At the r²SCAN level, the (10-10) surface of Hf2TlC [P63/mmc] (5.7 Å film) shows an average nearest-neighbor distance ⟨dNN⟩ of 2.455 angstrom, a slab thickness between the outermost nuclei of 7.293 angstrom and a shortest interatomic distance of 2.194 angstrom.
According to r2SCAN+rVV10, Cr2Te4V [C2/m, monoclinic] has a ratio of the two largest principal plasma energies (smaller/larger) of 0.94, a solar absorptance αs (flat surface) of 62 %, a light transmittance τv of a layer of thickness 10 nm under daylight illumination of 44 %, a −ε′/ε″ (633 nm) of 0.00, a reflectance R at λ = 633 nm of 35 % and a reflectance difference between polarizations at 633 nm of 3 points.
At the r²SCAN level, PdPt5Sb2 [Pbam, orthorhombic] shows a calculated bandgap of 0.0 eV.
According to r²SCAN, La2N4Y3 [C2/m, monoclinic] has a lanthanum 5d occupation number per atom of 1.8, a mean energy of the filled lanthanum 5d states measured from the Fermi level of -2.41 eV, a lanthanum 4f occupation number per atom of 0.2, a mean energy of the filled lanthanum 4f states measured from the Fermi level of -2.28 eV, an yttrium 4d occupation number per atom of 1.5 and a mean energy of the filled yttrium 4d states measured from the Fermi level of -2.95 eV.
At the r2SCAN+rVV10 level, P2_1/m TaSe3 (10-1) on top of I-42d MgGeAs2 (100) shows a smallest cross-interface atomic separation of 2.49 angstrom and an interface dipole (ID) of 0.719 eV.
According to MACE-MPA-0 (machine-learned potential), a neutral Se vacancy in β-InSe [P63/mmc] (32-atom cell, Se-rich) (remark: doubtful: it includes the strain energy of another functional's geometry) has a defect formation energy of 2.1 eV.
According to r2SCAN+U, LiNbO3-type FeScO3 [R3c] has a C11 of 338 GPa, a C12 of 168 GPa, a C13 of 125 GPa, a C33 of 267 GPa, a C44 of 86.1 GPa and a C14 of 10.9 GPa.
According to OFR2, CGeSi6Sn4 [P1, triclinic] has a DOS near EF (about ±0.4 eV) of 0.081 states/eV per atom.
At the r²SCAN level, In3LaY [Cmcm, orthorhombic] shows a Vzz(La) of 2.56 ×10²¹ V/m², a η of the EFG at La of 0.36, an absolute value of the nuclear quadrupole coupling constant of lanthanum of 12.8 MHz, a highest La NQR frequency of 2.70 MHz, a Vzz(Y) of 2.32 ×10²¹ V/m² and a η of the EFG at Y of 0.26.
At the r²SCAN level, ordered Hf0.25Ti0.75N [Cmmm, orthorhombic] shows an E_f of -1.9 eV per atom.
According to r2SCAN+rVV10, 1T-SSeSn (temp. 600 K) has an intragrain lattice thermal conductivity along a for a grain size of 100 nm of 4.0 W m-1 K-1, a grain-interior phonon thermal conductivity parallel to b at 100 nm grain size of 4.0 W m-1 K-1 and a c-axis lattice thermal conductivity of a single 100 nm grain of 0.50 W m-1 K-1.
According to r²SCAN, Hf2P4ScTi [P2/m, monoclinic] has a N(EF) including spin-orbit coupling of 0.36 per eV per atom and a cohesive energy with SOC of 5.70 eV per atom.
According to r2SCAN+rVV10, P2S3 (diphosphorus trisulfide) [Pmn2_1, orthorhombic] has a heat capacity per unit mass at constant volume and 298 K of 0.668 J/g·K.
At the r²SCAN level, ordered Mg1.5Zn0.5Cu [P4/mmm, tetragonal] shows an elastic shear modulus of 35.8 GPa, a Young's modulus E of 91.7 GPa, a Poisson's ratio of 0.28, a density of 4.63 g/cc, a bulk modulus B of 69.7 GPa and an A^U of 4.0.
According to r²SCAN, Fe6Sn3SiGe2 [Immm] has a polycrystalline longitudinal elastic wave velocity vl of 4.885 km s⁻¹, a transverse elastic wave velocity in the polycrystal of 1.731 km s⁻¹ and a Debye characteristic temperature from elastic data of 248.6 K.
According to r²SCAN, CuMgP [P4/nmm, tetragonal] has a conduction-band density-of-states effective mass of 1.3 m_e, a NC (300 K) of 3.8e+19 cm⁻³, an energy difference between the first and second conduction bands of 0.00 eV, a hole effective mass of 0.28 m_e, a hole DOS effective mass of 1.0 m_e and a VB effective density of states at 300 K of 2.5e+19 cm⁻³.
At the r²SCAN level, the (101) face of KSrPO4 (potassium strontium orthophosphate) [Pnma, orthorhombic] (terminated by 2 O over K) shows an outward displacement of the outermost O atoms relative to the slab centre of -0.12 angstrom.
According to r²SCAN, SrO2 [Cmcm] (on the lattice of CaO2) has a wavenumber of the lowest-lying optical phonon at the Brillouin zone centre (negative if imaginary) of -87.01 cm⁻¹.
At the r²SCAN level, La2O [P4/mmm, tetragonal] shows a bulk modulus B0 of 74 GPa.
According to r²SCAN, Ni3Pt4Sn [I4/mmm, tetragonal] has a bandgap calculated with spin–orbit coupling (SOC) of 0.00 eV.
According to r2SCAN+U, SrMgCo(PO4)2 [P-1] has an elastic shear modulus of 41.3 GPa, a Young's modulus E of 106 GPa, a Poisson's ratio of 0.28, a density of 3.91 g/cc, a bulk modulus B of 72.8 GPa and an A^U of 1.7.
At the r2SCAN+rVV10 level, BaBi6Y5 [C2/m, monoclinic] shows a C44 of 42.8 GPa, a C55 of 42.1 GPa, a C66 of 29.0 GPa, a C15 of -18.7 GPa, a C25 of 19.4 GPa and a C35 of -0.1 GPa.
At the PBEsol level, ordered Ba1.5Sr0.5PbS4 [C2, monoclinic] shows an E_f of -1.3 eV per atom.
At the r²SCAN level, the (011) face of Cu4Sc3Si4 [Immm, orthorhombic] shows a surface formation energy of 1.8 J m⁻².
At the HSE06 level, a native O interstitial (O(i)) in O5PdSe2 [C2/c, monoclinic] (remark: further charges may be stable) shows a trap level Et − Ev (−/2−) of 1.32 eV and a trap depth Ec − Et (−/2−) of 1.54 eV.
At the GLLB-SC level, GeC [R-3m] (+1.5% biaxial strain in the (10-10) plane) shows a calculated Eg (direct) of 1.907 eV.
According to r²SCAN, the (0001) surface of LuAuSi [P-6m2] (ending in half a plane of Lu over Au) has a mean tensile surface stress (τ11 + τ22)/2 of 0.7 N/m.
According to HSE06, F2GeO [Cc, monoclinic] has a calculated bandgap of 5.4 eV.
According to r2SCAN+D3(BJ), AlCaCu2 [R-3m, rhombohedral] has a DOS near EF (about ±0.2 eV) of 0.395 states/eV per atom and a Fermi-surface average of vF of 7.993 10⁵ m/s.
According to r²SCAN, CoGa3Zr4 [Pmm2, orthorhombic] has a net magnetic moment μ of 0.0 μB per atom.
At the r²SCAN level, the (110) surface of Gd7HfV7SiO32 [I222] shows a surface formation energy of 0.7 J m⁻².
At the r²SCAN level, Zr3Al5 [Cmcm] shows an abs. cross section per particle volume (small sphere in water, 400–700 nm) of 13 μm²/μm³ and an abs. cross section per particle volume (small sphere in water, 700–1350 nm) of 5.5 μm²/μm³.